| formula | space group | theory | remark | result |
|---|---|---|---|---|
| C$_2$H$_6$ClN$_3$OS | P2$_1$/c | r²SCAN+rVV10 | - | unit cell volume 595.3 Å³; number of atoms in the cell 56 |
| SnS | Pnma | DFT-PBEsol | - | unit cell volume 187.3 Å³; number of atoms in the cell 8 |
| cesium hexaiodostannate | Fm$\bar{3}$m | r²SCAN+rVV10 | - | conventional cell volume 1566 Å³; number of atoms in the cell 36 |
| YSc4N5 | R-3m | DFT-r2SCAN | - | unit cell volume (hexagonal axes) 362.8 Å³; number of atoms in the cell 30 |
| NiPd | C2/m | EAM (force field) | - | unit cell volume (Z = 4) 105.0 Å³; volume per atom 13.12 Å³ |
| YbAcON | Pca21 | DFT-r2SCAN | - | cell volume (16 atoms) 325.8 Å³ |
| cubic perovskite BTO | - | DFT-r2SCAN | - | cell volume V 64.40 Å³; number of formula units Z 1 |
| alpha-cadmium sulphate | - | MACE-MPA-0 (a learned potential that was trained on PBE), at its own relaxed structure and not DFT's | - | unit cell volume (12 atoms) 154.1 Å³ |
| Ag2 In1 S3 | Cc | DFT-r2SCAN | - | unit cell volume 574.3 Å³; number of atoms in the cell 24 |
| černýite (CCdTS) | - | MS0 | - | unit-cell volume 341.0 Å³; number of atoms in the cell 16 |
| Mg4 O8 Si1 Sn1 | P3m1 | rigid-ion Morse (force field) | - | volume of the unit cell (14 atoms) 163.2 Å³ |
| K1 Mn1 O5 Pa1 | C2/c | r²SCAN+U | - | unit cell volume 523.5 Å³; number of formula units Z 4 |
| lead(II) selenide | P6$_3$/mmc | DFT-HSE06 | - | unit cell volume 117.9 Å³; number of formula units Z 2; volume per atom 29.48 Å³ |
| Ca1 O5 Sr4 | I4/m | MACE-MPA-0 (machine-learned potential) | - | cell volume 337.6 Å³; number of formula units Z 2 |
| Cd1 Pb3 S3 Se1 | Pmmm | HSEsol | - | cell volume (8 atoms) 198.4 Å³; volume per atom 24.80 Å³ |
| Hf2 Ir1 Si2 | P4/mbm | DFT-r2SCAN | - | unit cell volume 161.1 Å³; number of formula units Z 2 |
| Fe3 Sn1 | Pm$\bar{3}$m | DFT-PBEsol | - | unit cell volume 52.37 Å³; number of atoms in the cell 4; volume per atom 13.09 Å³ |
| As23 La24 Ra1 | C2 | r²SCAN+rVV10 | - | unit cell volume 2674 Å³; number of atoms in the cell 96 |
| Ga1 Li1 O4 Zn2 | I$\bar{4}$ | r²SCAN+rVV10 | - | volume of the unit cell (Z = 2) 177.4 Å³; volume per atom 11.09 Å³ |
| Au1 K3 Na2 O2 Te1 | P$\bar{4}$m2 | DFT-r2SCAN | - | unit cell volume 240.9 Å³; number of formula units Z 1 |
| TiGe3O8 | C222 | PET-MAD-S 1.6 (machine-learned potential) | - | cell volume (24 atoms) 254.9 Å³ |
| Pd4Sn | P2/m | HISS | doubtful: it relaxed to a cell whose proportions differ from the given one's by over 8% | cell volume V (5 atoms) 86.74 Å³ |
| Tl3MnCl7 | P4/mbm | r²SCAN+U+rVV10 | - | conventional cell volume (22 atoms) 584.5 Å³ |
| Sr2CdZnO2S2 | P3m1 | BLYP | - | unit-cell volume 173.7 Å³; number of formula units Z 1 |